DFT results

Task: estimate the r2SCAN+U result for Cs2CoTeO6 in C2/m.
Answer: mean Bader basin volume (Cs) 35.8 Å³, mean Bader basin volume (Co) 7.1 Å³, mean Bader basin volume (Te) 9.2 Å³ and mean Bader basin volume (O) 16.0 Å³

Q: What does r2SCAN+rVV10 give for CaN2H14B2 in Pbcn?
A: The shear modulus is 10.3 GPa, the Young's modulus is 26.4 GPa, the Poisson ratio is 0.29, the density is 1.11 g/cm³, the hydrostatic bulk modulus is 20.6 GPa and the universal anisotropy index is 0.26.

Q: What does r2SCAN give for Ti4C3O in Cmmm?
A: The root mean square Fermi speed is 0.56 ×10⁶ m/s, the coupling weighted logarithmic mean phonon energy is 43 meV, the coupling weighted root mean square phonon energy is 52 meV, the lambda times mean square phonon energy is 990 meV², the phonon energy below which half of lambda lies is 42 meV and the highest phonon energy is 90 meV.

Task: estimate the r2SCAN+rVV10 result for Np2CeTl2S6 in C2/m.
Answer: field gradient Vzz (Tl) -6.36 ×10²¹ V/m² and field gradient's asymmetry (Tl) 0.07

Task: estimate the HSE06 result for PaTl2RbTe4 in P2/m.
Answer: theoretical least direct gap 1.33 eV, theoretical band gap with spin-orbit coupling 0.64 eV and theoretical least direct gap with spin-orbit coupling 1.08 eV

Task: estimate the r2SCAN+rVV10 with HSE06 band edges result for a Cl-on-S substitution in anorpiment (As2S3) in P-1 (site 2i at 0.31 0.78 0.62, in the growth that favours it most).
Answer: formation energy with Fermi level in mid gap 1.14 eV

Task: estimate the PBEsol+DMFT result for HfTiIr2Zn2Ga2 in P-4m2.
Answer: largest lasting moment of a d shell in the paramagnet 0.033 μB, largest instantaneous moment of a d shell 1.602 μB and mass enhancement of the quasiparticles 1.032

Task: estimate the PET-OMAD-S (machine-learned potential) result for CdMgTeSe in P4mm (4 + 4 superlattice).
Answer: energy of formation -0.67 eV/atom

Task: estimate the HSE06 result for a neutral W antisite on the Al site (next to 8 Al, 2 Nb and 2 Ta) in Al9WNbTa in Fmm2 (36-atom cell, from the pure elements) (remark: doubtful: it includes the strain energy of another functional's geometry).
Answer: defect formation energy 2.02 eV

Q: What does HSE06 give for AgHF2 in P63/mmc?
A: The mean electron mass is 0.59 m_e.

Q: What does HSE06 give for Ac4RhO7 in C2/m?
A: The sizes of the largest moments within atomic spheres (Rh) is 0.66 μB.

Task: estimate the HSE06 result for FrSeO2Cl in P21/m.
Answer: theoretical least direct gap 3.17 eV, theoretical band gap with spin-orbit coupling 3.11 eV and theoretical least direct gap with spin-orbit coupling 3.16 eV

Q: What does HSE06 give for Ba2TiTaO6 in Fm-3m (remark: without LO-TO splitting)?
A: The top optical phonon is 744 cm-1.

Task: estimate the r2SCAN+rVV10 result for erniggliite (SnTl2As2S6).
Answer: bulk over shear modulus 2.01, longitudinal sound speed 3.43 km/s, transverse sound speed 1.87 km/s, mean sound speed 2.09 km/s, Debye temperature 212 K and minimum lattice thermal conductivity 0.46 W/(m K)

Q: What does r2SCAN with spin–orbit coupling give for Ga2InSb3 in Cc?
A: The valence spin splitting is 0.00 meV, the conduction spin splitting is 0.00 meV and the conduction spin splitting coefficient α is 0.48 eV Å.

Task: estimate the WC result for AlCdAsS in R3m.
Answer: lowest optical phonon at the zone centre (negative if imaginary) 53.94 cm⁻¹

Q: What does r2SCAN+rVV10 give for VBiSiO6 in Pc?
A: The density is 4.63 g/cm³, the energy above competing phases is 114 meV/atom and the cohesive energy is 5.62 eV/atom.

Task: estimate the HSE06 result for Co2HfSiGe in Cmcm.
Answer: density of states within about 0.4 eV of the Fermi level 0.308 states/eV per atom and energy of mixing from Co2HfSi2 and Co2HfGe2 in the I4/mmm structure 0.933 meV/atom

Q: What does r2SCAN give for ZnAg6Mg8 in R-3?
A: The mean Bader charge (Mg) is 1.45 e, the mean Bader charge (Ag) is -1.96 e and the mean Bader charge (Zn) is 0.13 e.

Task: estimate the HSE06 result for Ba3P2 in Ia-3.
Answer: theoretical least direct gap 1.64 eV and theoretical band gap with spin-orbit coupling 1.60 eV

Task: estimate the r2SCAN result for V3TiO8 in Cm.
Answer: magnetisation 0.26 T and spin polarisation at Fermi level 100 %

Task: estimate the r2SCAN+rVV10 result for Ag3HfTe4 in P-43m.
Answer: absorption of a small sphere in water (400 to 700 nm) 2.9 μm²/μm³ and absorption of a small sphere in water (700 to 1350 nm) 8.2 μm²/μm³

Task: estimate the HSE06 with spin–orbit coupling result for electron carriers in BiBa2SbO6 in R-3.
Answer: Seebeck coefficient at 900 K (doping 1e+18 per cm³) -646 μV/K, Seebeck coefficient at 900 K (doping 1e+19 per cm³) -448 μV/K, Seebeck coefficient at 900 K (doping 1e+20 per cm³) -258 μV/K and Seebeck coefficient at 900 K (doping 1e+21 per cm³) -105 μV/K

Q: What does mBEEF give for Cd2BeTe3 in P3m1 (-1.2% biaxial strain in the (0001) plane)?
A: The volume is 30.3 Å³/atom.

Q: What does r2SCAN give for Gd2CaO4 in Pnma?
A: The lowest optical vibration at Γ is 57 cm⁻¹.

Q: What does r2SCAN give for ZnMg2N2 in I4/mmm?
A: The bulk modulus is 121 GPa.

Q: What does r2SCAN give for Rh4Mg in I4/m?
A: The bulk modulus is 203 GPa.

Task: estimate the r2SCAN+rVV10 result for Th6PSe3S2 in C2/m.
Answer: reflectance (450 nm) 25 %, reflectance (550 nm) 63 %, reflectance (633 nm) 73 % and reflectance (650 nm) 75 %

Task: estimate the r2SCAN result for GaFe2 in P-62m.
Answer: states at the Fermi level per eV per atom of its element (Fe 3d) 0.36, states at the Fermi level per eV per atom of its element (Ga 4s) 0.038 and states at the Fermi level per eV per atom of its element (Ga 4p) 0.19

Q: What does r2SCAN+rVV10 give for La4Br5Cl in C2/m?
A: The elastic constant (C11) is 64.3 GPa, the elastic constant (C12) is 15.0 GPa, the elastic constant (C13) is 8.7 GPa, the elastic constant (C22) is 61.2 GPa, the elastic constant (C23) is 35.3 GPa and the elastic constant (C33) is 51.0 GPa.

Task: estimate the r2SCAN+rVV10 result for a film of tetragonal V3S(101) on cubic Rh(111), fit 2.
Answer: work of separation 4.68 J/m², shortest distance across 2.17 Å and contact potential -1.03 eV

Task: estimate the r2SCAN+rVV10 with HSE06 band edges result for an orthorhombic GeSe(001)/cubic Si(110) heterostructure, fit 4.
Answer: valence offset (film less substrate) 0.392 eV and conduction offset (film less substrate) 0.608 eV